First-principles data

## BaAg2O2 (I4_1/amd, #141)
r2SCAN+rVV10 results
bulk modulus K: 72 GPa